compound & symmetry & system & theory & remark & result \\
\hline
Al$_{4}$CdMgO$_{8}$ & F$\bar{4}$3m & - & HISS & - & calculated band gap 6.46 eV \\
Pb$_{5}$Zr$_{2}$Ti$_{3}$O$_{15}$ (PZT 40/60) & Pmm2 & - & r²SCAN & - & mean Bader charge (Pb) 1.41 e; mean Bader charge (Zr) 2.64 e; mean Bader charge (Ti) 2.29 e; mean Bader charge (O) -1.28 e \\
Ag$_{12}$Al$_{3}$In & P4/mmm & - & r²SCAN & - & nearest neighbours (Ag–Al) 2.84 Å; nearest neighbours (Ag–Ag) 2.85 Å; nearest neighbours (Ag–In) 2.92 Å \\
wurtzite-stannite Cu$_{2}$GeHgS$_{4}$ & Pmn2$_{1}$ & - & r²SCAN & - & band gap's slope at 300 K (by vibrations at a fixed lattice) -0.02 meV/K; band gap's zero point shift (by vibrations at a fixed lattice) -40 meV; band gap's shift at 300 K (by vibrations at a fixed lattice) -34 meV \\
Fe$_{2}$IrSi & P4mm & - & r²SCAN & - & energy of formation -0.32 eV per atom \\
CaCu5-type Pt$_{5}$Sr & - & (10$\bar{1}$0) surface, top layer half a plane of SrPt, then Pt & r²SCAN & - & work function 3.25 eV \\
ZnSe & - & Cl migration by the interstitial mechanism, zinc-blende, charge -1 & RPA+ on HSE06's orbitals & this method missed its lab check & migration barrier (in all three dimensions) 0.88 eV \\
Cd$_{2}$Mg$_{4}$S$_{5}$Se & R3m & - & PBE0 & - & lowest optical phonon at the zone centre (negative if imaginary) 30.44 cm⁻¹ \\
Pd13Ag3 & Amm2 & - & r²SCAN & - & resistivity times mean free path along worst axis 11.2 ×10⁻¹⁶ Ω m²; spin polarisation of current 26 % \\
Al$_{2}$FeSc$_{6}$ & P$\bar{6}$2m & - & r²SCAN & - & calculated band gap 0.00 eV \\
antiperovskite GeOSr$_{3}$ & Pnma & missing oxygen atom (v$_{O}$) & HSE & further charges may be stable & transition level above valence band (+1/0) 0.35 eV; transition level below conduction band (+1/0) 0.38 eV \\
Cr$_{3}$Mg$_{2}$O$_{8}$ & P6$_{3}$mc & - & r2SCAN+U & - & bulk over shear modulus 2.16; longitudinal sound speed 7.84 km/s; transverse sound speed 4.19 km/s; mean sound speed 4.68 km/s; Debye temperature 639 K; minimum lattice thermal conductivity 1.9 W/(m K) \\